Computed values

Compound  Symmetry  Theory  Magnetic moment [μB per formula unit]
tetragonal NaInBi2  P4/mmm  DFT (r2SCAN)  0.00